[r2SCAN+SOC] Al3Tl2P3S3 [Pm, monoclinic] (remark: doubtful): mean electron effective mass = 0.28 m_e
[r2SCAN meta-GGA] BaZn5 [Cmcm, orthorhombic], (001) facet, BaZn3 termination above 2 Zn and, on the other side, 2 Zn termination above BaZn3: mean surface energy = 0.98 J/m², mean tensile surface stress averaged over directions = 0.5 N/m
[MACE-MPA-0 (machine-learned potential)] Pd2NiIn4 [R-3m]: lowest optical phonon at the zone centre (negative if imaginary) = 63.63 cm⁻¹
[r2SCAN meta-GGA] Hf4NbW3C6 [P1, triclinic]: mean distance from Nb to its 4 nearest neighbours = 2.177 Å